Calculated properties

| Compound | Space group | Theory | Result |
|---|---|---|---|
| monoclinic Sr5C2Te | Cm, #8 | DFT (r2SCAN) | volume of the conventional unit cell (48 atoms) 1834 Å³ |
| TaMoSi | P-62m | PET-OMat-S (machine-learned potential) | volume of the conventional unit cell (9 atoms) 138.9 Å³; volume per atom 15.43 Å³ |